DFT results

Task: estimate the LDA result for BaHgAsH in P4/nmm.
Answer: volume of the unit cell (Z = 2) 165.3 Å³

Q: What does HSE06+D3 give for SrSbS₂F in Pnma?
A: The volume of the unit cell (20 atoms) is 413.6 Å³.

Q: What does r²SCAN give for LiAlSi₂N₄ in Cmc2₁?
A: The volume of the unit cell (32 atoms) is 306.2 Å³.

Task: estimate the r²SCAN result for KC₃ON₄H in Fdd2.
Answer: volume of the unit cell (Z = 16) 1896 Å³